Computed values

CrP2O7 in P2_1, start: HSE06 by spin-polarised G0W0 from HSE06 (with r2SCAN+U's spin-orbit coupling added) => HSE06+G0W0 band gap with spin-orbit coupling 2.87 eV, CBM spin splitting (G0W0+SOC, HSE06 starting point) 1.52 eV, energy of the lowest unoccupied d state above the CBM (G0W0 on HSE06, with SOC) 0.00 eV